Task: estimate the r²SCAN result for monoclinic Ag2 Al1 Zn1 in P2/m, monoclinic.
Answer: ρλ along the worst axis 10.7 ×10⁻¹⁶ Ω m²

Task: estimate the r²SCAN result for hexagonal Sc3 Zr1 in P6$_3$/mmc, hexagonal.
Answer: ρλ along the worst axis 29.7 ×10⁻¹⁶ Ω m² and spin polarization of the current -49 %

Task: estimate the r²SCAN result for tetragonal TaSb$_2$ (tantalum diantimonide) in I4/mcm, tetragonal.
Answer: ρλ along the worst axis 18.6 ×10⁻¹⁶ Ω m²

Q: What does r²SCAN give for tetragonal Gd1 Mg1 in P4/mmm, tetragonal?
A: The ρλ along the worst axis is 28.1 ×10⁻¹⁶ Ω m².

Task: estimate the r²SCAN result for La4AgIn3 in P4/mmm.
Answer: ρλ along the worst axis 24.9 ×10⁻¹⁶ Ω m² and spin polarization of the current -5 %

Task: estimate the r²SCAN result for Mg6Au5Sn in Immm.
Answer: ρλ along the worst axis 13.9 ×10⁻¹⁶ Ω m²

Q: What does r²SCAN give for orthorhombic Al1 Nb2 Ta3 in Cmmm, orthorhombic?
A: The ρλ along the worst axis is 14.7 ×10⁻¹⁶ Ω m².

Task: estimate the r²SCAN result for CaMg14Ga in Amm2.
Answer: ρλ along the worst axis 18.7 ×10⁻¹⁶ Ω m²